According to PET-MAD-S 1.6 (machine-learned potential), cubic InN has a volume of the conventional unit cell (Z = 4) of 124.7 Å³.

At the r²SCAN level, IrTiZr (No. 62) shows a volume of the conventional unit cell of 220.4 Å³ and a number of atoms in the cell of 12.

At the SOGGA level, Ba2Mg2As2O (I4/mmm) shows a volume of the conventional unit cell of 319.9 Å³, a number of atoms in the cell of 14 and a volume per atom of 22.85 Å³.

At the r²SCAN level, Bi$_2$RbCsF$_8$ (No. 5) shows a volume of the conventional unit cell of 457.6 Å³ and a number of formula units Z of 2.

At the GGA-PBEsol level, ScHfB4 (C2/m) shows a volume of the conventional unit cell of 234.2 Å³ and a number of formula units Z of 4.

According to HSE, Y$_{24}$La$_7$CaO$_{48}$ (No. 148) has a volume of the conventional unit cell (hexagonal axes, 240 atoms) of 3739 Å³.

According to LDA, Ga$_4$AlNP$_4$ (No. 160) has a volume of the conventional unit cell (hexagonal axes) of 537.8 Å³, a number of atoms in the cell of 30 and a volume per atom of 17.93 Å³.

According to MACE-MPA-0 (machine-learned potential), ReSrBa$_2$O$_6$ (No. 87) has a volume of the conventional unit cell of 325.5 Å³ and a number of formula units Z of 2.

According to GGA-PBE, Ni$_7$Er$_3$B$_2$ (No. 194) has a volume of the conventional unit cell of 313.0 Å³ and a number of atoms in the cell of 24.

At the LDA level, PrFe2GaPb (I4mm) (remark: not the ground state) shows a volume of the conventional unit cell (Z = 2) of 184.9 Å³.

According to r²SCAN, CoSrO$_2$ (No. 152) has a volume of the conventional unit cell (12 atoms) of 181.3 Å³ and a volume per atom of 15.11 Å³.

At the r²SCAN+rVV10 level, C$_{15}$H$_{10}$BrNO$_2$ (No. 9) shows a volume of the conventional unit cell (116 atoms) of 1235 Å³.

At the r²SCANh level, Na$_6$MgTiO$_4$N$_{12}$ (No. 10) shows a volume of the conventional unit cell (Z = 1) of 276.0 Å³ and a volume per atom of 11.50 Å³.

According to r²SCAN, BeTa$_3$B$_5$ (No. 189) has a volume of the conventional unit cell (9 atoms) of 83.97 Å³ and a volume per atom of 9.330 Å³.

At the GGA-PBEsol level, In2Sn (Fm-3m) shows a volume of the conventional unit cell of 354.6 Å³ and a number of atoms in the cell of 12.

According to Stillinger-Weber (force field), wurtzite ZnTe (No. 186) has a volume of the conventional unit cell (Z = 2) of 113.5 Å³.

According to GGA-PBEsol, ordered In$_{0.8}$Al$_{0.2}$P (No. 160) has a volume of the conventional unit cell (hexagonal axes, 30 atoms) of 730.3 Å³.

At the r²SCAN level, wolframite-type TaScO$_4$ shows a volume of the conventional unit cell (12 atoms) of 139.7 Å³ and a volume per atom of 11.64 Å³.

According to r²SCAN, ramsdellite MnO$_2$ has a volume of the conventional unit cell (Z = 4) of 118.4 Å³ and a volume per atom of 9.870 Å³.

According to GGA-PBE, CsCl-type RuSi has a volume of the conventional unit cell (2 atoms) of 25.29 Å³.

At the HSE level, GdSiO (No. 12) shows a volume of the conventional unit cell (Z = 4) of 213.6 Å³.

At the r²SCAN level, CdAg$_2$SiSeS$_3$ (No. 31) shows a volume of the conventional unit cell of 367.4 Å³ and a number of atoms in the cell of 16.

At the LDA level, tetragonal rutile SnO$_2$ shows a volume of the conventional unit cell of 71.97 Å³, a number of atoms in the cell of 6 and a volume per atom of 11.99 Å³.

At the r²SCAN level, InPd$_3$ (No. 221) shows a volume of the conventional unit cell (Z = 1) of 63.97 Å³.